Simulation summary

formula	symmetry	case	theory	remark	result
WNi9Al2	P4/mmm, No. 123	-	r²SCAN	-	cell volume per atom 11.2 Å³/atom
KV(HPO3)2	Cmc21	at 300 K	r²SCAN+U	-	median group velocity of heat-carrying phonons along the direction of highest thermal conductivity 2.5 km s⁻¹
KCaFe4P4	P4/mmm, No. 123	-	PBEsol	-	mass per unit volume 4.54 g/cc; energy above the lowest-energy combination of other phases 11 meV/atom; DOS(E_F) 0.49 per eV per atom
MgVO3	Cmcm, No. 63	-	Boltzmann equation in the hybrid HSE06	-	coherence fraction κ_C/κ_L at 300 K (HSE06, BTE) 2.00 %; average phonon linewidth-to-frequency ratio at 300 K from the Boltzmann transport equation with HSE06 1.50 %
pseudowollastonite-type BaGeO3	C2/c, No. 15	at 300 K	r²SCAN	-	phonon thermal conductivity (κ_ph) 2.4 W m⁻¹ K⁻¹; lattice thermal conductivity κ_pure of isotopically pure material 2.4 W m⁻¹ K⁻¹; κ_L at 100 nm grain size 1.7 W m⁻¹ K⁻¹; lattice thermal diffusivity 1.3 mm²/s; isochoric heat capacity per unit volume 1.78 MJ/(m³ K); anharmonic phonon linewidth as a percentage of phonon frequency (weighted by heat capacity) 3.1
CaGe4O9	C2, No. 5	-	r²SCAN	-	bulk modulus K 127 GPa
orthorhombic MgGeN2	-	Fe atom occupying a Mg lattice site	r²SCAN with HSE06 band edges	-	unpaired-spin count for q = +1 5; unpaired-spin count for q = 0 4
Y2Ni4ZnSi3	P-4m2	-	r²SCAN	-	ρ × λ (worst axis) 18.1 ×10⁻¹⁶ Ω m²
amorphous Ta0.52Bi0.35Ge0.13O2.085	-	-	r²SCAN+rVV10	a learned potential made the glass	harmonic c_V at 100 K 0.133 J g⁻¹ K⁻¹; harmonic c_V at 150 K 0.187 J g⁻¹ K⁻¹; harmonic c_V at 200 K 0.227 J g⁻¹ K⁻¹; harmonic c_V at 250 K 0.257 J g⁻¹ K⁻¹; harmonic c_V at 300 K 0.280 J g⁻¹ K⁻¹; harmonic c_V at 400 K 0.310 J g⁻¹ K⁻¹
ZnIn2Te2S2	P1, No. 1	at 600 K	r²SCAN+rVV10	-	grain-interior phonon thermal conductivity parallel to a at 100 nm grain size 1.3 W m⁻¹ K⁻¹; intragranular κ_lat along the b axis (grain size 100 nm) 1.6 W m⁻¹ K⁻¹; c-axis κ_ph within one 100 nm crystallite 1.8 W m⁻¹ K⁻¹
ZnAlPS	R3m	-	G0W0 from r²SCAN, before the exciton	-	calculated G0W0 band gap without excitonic effects 3.43 eV
TiNb2Ru4Al	R3m, No. 160	R3m order with 25% unlike pairs	SG4	-	density of electronic states g(E) within roughly 0.4 eV on either side of the Fermi level 0.596 states/eV per atom
half-Heusler TbPtSb	-	at 300 K	r²SCAN	-	upper cut-off frequency enclosing 50% of the integrated spectral thermal conductivity κ(ω) for 100 nm grains 70 cm-1; upper cut-off frequency enclosing 90% of the integrated spectral thermal conductivity κ(ω) for 100 nm grains 147 cm-1
Ba2LaRuO6	P-1, No. 2	at 8 GPa	B3PW91	not the ground state	calculated band gap 2.31 eV
Ag3In5	Pmmm, No. 47	-	LDA	-	density of electronic states g(E) within roughly 0.2 eV on either side of the Fermi level 0.359 states/eV per atom
β-CaB4O7	-	O self-interstitial, in the growth that favours it most	r²SCAN with HSE06 band edges	further charges may be stable	defect formation energy at mid-gap 4.23 eV
BaSrCuTe3	Cmcm	-	r²SCAN+rVV10	-	ρ × λ (worst axis) 156 ×10⁻¹⁶ Ω m²
Ga4Sb3As	P-43m, No. 215	-	r²SCAN+rVV10	-	pressure shift rate of the highest-frequency vibrational mode 5.4 cm-1/GPa; Gruneisen parameter of the highest phonon mode 1.34; lowest mode Grüneisen parameter γ_i, excluding modes below 50 cm-1 -1.6; modulus of volume elasticity 59 GPa
Sr4NiRe2O12	R-3m, No. 166	-	r²SCAN+U	-	basal-plane hole effective mass 2.0 mₑ; effective hole mass along the crystallographic c axis 48 mₑ
Fe4CoRhSi2	P-4m2, No. 115	-	r²SCAN	-	heat of formation -0.36 eV per atom
Cu2Ge2AsP3	C2, No. 5	-	r²SCAN	-	copper electric field gradient (V_zz) 2.24 ×10²¹ V/m²; Cu quadrupolar asymmetry parameter η_Q 0.52; magnitude of C_Q(Cu) 11.9 MHz; maximum copper nuclear quadrupole resonance (NQR) frequency 6.21 MHz; germanium electric field gradient (V_zz) 0.96 ×10²¹ V/m²; Ge quadrupolar asymmetry parameter η_Q 0.63
Ta4CrMn3	P4/mmm, No. 123	-	r²SCAN	-	chromium electric field gradient (V_zz) 1.42 ×10²¹ V/m²; Cr quadrupolar asymmetry parameter η_Q 0.00; magnitude of C_Q(Cr) 5.15 MHz; maximum chromium nuclear quadrupole resonance (NQR) frequency 2.57 MHz
BaIn2	Imma	-	r²SCAN	-	barium electric field gradient (V_zz) 4.74 ×10²¹ V/m²; Ba quadrupolar asymmetry parameter η_Q 0.03; magnitude of C_Q(Ba) 27.0 MHz; maximum barium nuclear quadrupole resonance (NQR) frequency 13.5 MHz; indium electric field gradient (V_zz) -1.93 ×10²¹ V/m²; In quadrupolar asymmetry parameter η_Q 0.53
BaSrScFeO6	F-43m, No. 216	-	TM	doubtful: the gap is so narrow that the bands may be inverted	electron effective mass m* 0.76 mₑ